Computed values

| crystal | symmetry | system | functional | acceptor-related emission peak energy [eV] | classical capture barrier [eV] |
|---|---|---|---|---|---|
| Sr2HfZrS6 | P21/c | P on S's site | r²SCAN, against HSE06's band edges | 0.63 | 0.22 |